Simulation summary

crystal & method & remark & Allen-Feldman thermal conductivity (100 K) [W/(m K)] & Allen-Feldman thermal conductivity (150 K) [W/(m K)] & Allen-Feldman thermal conductivity (200 K) [W/(m K)] & Allen-Feldman thermal conductivity (250 K) [W/(m K)] & Allen-Feldman thermal conductivity (400 K) [W/(m K)] & Allen-Feldman thermal conductivity (500 K) [W/(m K)] \\
\hline
Al₂₂.₃Zr₁₁.₇Nb₂.₆O₆₃.₄ glass & r2SCAN+rVV10 & a learned potential made the glass; this method failed its lab check; its conductivities tend to be low & 0.472 & 0.713 & 0.898 & 1.04 & 1.27 & 1.34 \\
amorphous H32N31B22Si15 at 1.967 g/cm³ & r2SCAN+rVV10 & a learned potential made the glass; this method failed its lab check; its conductivities tend to be low & 0.320 & 0.470 & 0.588 & 0.682 & 0.871 & 0.947 \\